Computed values

TiRuRhAl in F-43m, -2.4% biaxial strain in the (110) plane by HSE06 => E_strain 27.11 meV/atom, mean in-plane normal stress in the tension-positive convention -13.19 GPa
V₃Cr₂Ga in P4/mmm, #123 by r²SCAN => V–Cr nearest-neighbor distance 2.52 angstrom, V–Ga nearest-neighbor distance 2.65 angstrom
BaSn₅S₆ in Pmn2₁, #31 by r²SCAN+rVV10 => volumetric mass density 4.95 g/cc, energy relative to the most stable decomposition products 43 meV/atom, cohesive energy (E_coh) 3.99 eV atom⁻¹
Pb₂Sn₂Se₂STe in Cm, #8 by r²SCAN => wavenumber of the lowest-lying optical phonon at the Brillouin zone centre (negative if imaginary) 12.89 1/cm